Computed values

According to r2SCAN+rVV10, Ba4Ga4SnSe12 [P-421c] has a mean Ba on-site force constant of 57 N/m, a mean Ga on-site force constant of 162 N/m, a mean Sn on-site force constant of 201 N/m and a mean Se on-site force constant of 107 N/m.
According to PET-OMat-S (machine-learned potential), MgCd₃Zn₂Se₆ [#8] has a shear modulus (VRH average) of 18.16 GPa, an isotropic Young's modulus in the Voigt–Reuss–Hill (VRH) scheme of 48.28 GPa, a Poisson's ratio from the Hill-averaged bulk and shear moduli of 0.329, a longitudinal sound velocity v_l (polycrystalline) of 3.813 km s⁻¹, a v_t (polycrystal) of 1.924 km s⁻¹ and an elastic-constant Debye temperature T_D of 213.4 K.
At the r2SCAN level, Sc on Ga's site next to interstitial N in wurtzite GaN [P63mc] shows a charge-state transition level (+1/+2) referenced to the VBM of -0.05 eV, a charge-state transition level (0/+1) referenced to the VBM of 0.87 eV and a charge-state transition level (−1/0) referenced to the VBM of 1.84 eV.
At the r2SCAN level, Ca3Pt6SiB2 [R-3m] shows a reflectivity (450 nm) of 44 %, a reflectivity (550 nm) of 49 %, a reflectivity (633 nm) of 60 % and a reflectivity (650 nm) of 60 %.
At the HISS level, BaVN₂ [#129] shows a lowest Γ-point phonon frequency excluding acoustic modes (imaginary reported as negative) of -886.8 1/cm.
At the HISS level, La2WO6 [Pmn21] (-2.25% biaxial strain in the (001) plane) shows a CBM effective mass of 1.39 m_e.
At the HSE06 level, the (10-1) surface of KYGeS4 [P21] (ending in Y over S, from the bulk band edges) shows a valence band maximum below the vacuum level of 5.94 eV.
According to r2SCAN, a (101̄1)-oriented surface of PbCdUO₆ [#149] (remark: may be polar) has a surface energy γ of 0.85 J m-2.
At the r2SCAN level, AuSn₂ [#140] shows a ⟨q_Bader⟩(Au) of -0.82 e and a ⟨q_Bader⟩(Sn) of 0.41 e.
At the r2SCAN level, SrZrTaIr₂ [#119] shows a calculated electronic band gap E_g with SOC included of 0.00 eV.
At the r2SCAN level, Ti₃RuTe₆ [#148] shows a tellurium 5p occupation number per atom of 4.3 and a centroid of the occupied Te 5p PDOS (E_F = 0) of -3.55 eV.
At the r2SCAN level, Zr₂Ir₁₂Si₇ [#147] shows an electronic DOS at the Fermi energy of 0.14 per eV per atom.
According to r2SCAN, Ba₂Cu₂Zn₁₅ [#166] has a Ba 5d partial density of states at the Fermi level per eV per Ba atom of 1.00, a Cu 3d partial density of states at the Fermi level per eV per Cu atom of 0.082 and a Zn 3d partial density of states at the Fermi level per eV per Zn atom of 0.008.
According to r2SCAN, a statistically disordered mixed crystal of Lu₂Ru₁.₅Sn₀.₅O₇ [#227] has an E_f of -2.51 eV/atom.
According to r2SCAN+rVV10, rutile IrO₂(110) on top of cubic BaTe(100) has a shortest nearest-neighbor distance across the interface of 2.30 Å and an interfacial dipole energy of 2.97 eV.
At the mBEEF level, Hf₃CO₂ [#71] shows a calculated band-gap energy of 0.00 eV.